First-principles data

crystal & space group & system & method & remark & result \\
\hline
UTl$_{2}$F$_{6}$ & Immm & - & r²SCAN+U & - & U–F nearest-neighbor distance 2.21 Å; Tl–F nearest-neighbor distance 2.79 Å \\
rhombohedral B$_6$CdHfO$_{18}$Sr$_6$ & R$\bar{3}$, no. 148 & at a temperature of 300 K & r²SCAN & - & median MFP of heat-carrying phonons 18 nm; median velocity of the phonons responsible for heat conduction 2.7 km s⁻¹; τ$_{median}$ of heat-conducting phonons 5.2 ps \\
P-3m1 HfS2(0001) on Pm-3m TlCl(110) & - & - & r²SCAN+rVV10 & - & work of separation per unit area 0.290 J m-2; minimum distance across the interface d$_{min}$ 3.34 Å; interfacial dipole energy 0.000349 eV \\
LaMo6Se4S4 & P1 & - & r²SCAN+rVV10 & - & V/N 20 Å³ per atom \\
Ba8Ta7O24 & P3m1 & - & r²SCAN & - & modulus of rigidity 61.9 GPa; Young's modulus of elasticity 160 GPa; Poisson ratio (ν) 0.29; crystal density 8.10 g/cm³; bulk modulus of elasticity 130 GPa; A^U 0.25 \\
Mg4Bi & I4/m & - & r²SCAN & metallic, and in good metals electrons carry most of the heat & bulk/shear modulus ratio 2.20; longitudinal sound velocity 3.98 km s⁻¹; transverse speed of sound 2.11 km s⁻¹; average sound speed v$_{avg}$ 2.36 km s⁻¹; T$_D$ 244 K; theoretical minimum κ$_L$ 0.55 W/(m K) \\
Cs2HAsO4·2H2O & P21/c & - & HSE & - & computed energy band gap 6.1 eV \\
monoclinic C$_7$H$_5$ClO$_2$Os & P2$_1$/c, no. 14 & - & r²SCAN+rVV10 & - & V$_{zz}$(Cl) 22.6 ×10²¹ V/m²; quadrupole asymmetry parameter for chlorine 0.04; Cl quadrupolar coupling constant C$_Q$ (absolute value) 44.6 MHz; highest zero-field quadrupole resonance frequency of the Cl nuclei 22.3 MHz \\
hexagonal lithium niobite & P6$_3$/mmc, no. 194 & under uniaxial strain of -3.6% in the [11$\bar{2}$0] direction, other dimensions fixed & GGA-PBEsol & - & computed energy band gap 1.5 eV \\
hexagonal Ho$_5$Ir$_3$ intermetallic & P6$_3$/mcm, no. 193 & - & r²SCAN & - & holmium 5d density of states at the Fermi energy per eV per holmium atom 0.60; iridium 5d density of states at the Fermi energy per eV per iridium atom 0.20 \\
triclinic gold gallium telluride AuGaTe$_2$ & P1, no. 1 & +1% (001) biaxial strain, out-of-plane dimension fixed & r²SCAN+D3(BJ) & - & lowest zone-center optical phonon frequency (negative if imaginary) 27.63 cm⁻¹ \\
Er$_{2}$O$_{2}$CN$_{2}$ & P-3m1 & hole-type charge carriers & HSE & - & Seebeck coefficient at 300 K and a carrier concentration of 1e+18 cm⁻³ 719 μV/K; Seebeck coefficient at 300 K and a carrier concentration of 1e+19 cm⁻³ 521 μV/K; Seebeck coefficient at 300 K and a carrier concentration of 1e+20 cm⁻³ 322 μV/K; Seebeck coefficient at 300 K and a carrier concentration of 1e+21 cm⁻³ 128 μV/K \\
hexagonal AtOTl$_3$ & P6$_3$/mmc, no. 194 & (11$\bar{2}$0) face, 10.8-Å-thick slab & HSE & - & E$_{vac}$ − E$_{VBM}$ 5.1 eV \\
tetragonal Ag$_2$BeSiTe$_4$ & I$\bar{4}$, no. 82 & (110) face, terminated by half a plane of AgBe, with Te beneath, from the bulk band edges & HSE & - & surface electron affinity 4.0 eV \\
tetragonal zirconium titanium silver carbide Zr$_2$TiAgC & P4/mmm, no. 123 & - & r²SCAN & - & bulk modulus B$_0$ 149 GPa \\
monoclinic sodium gallium neptunium oxide NaGaNpO$_5$ & C2/c, no. 15 & - & r²SCAN+U & - & computed smallest direct band-gap energy E$_g$,dir 2.55 eV; computed band gap in the presence of spin-orbit coupling 2.10 eV \\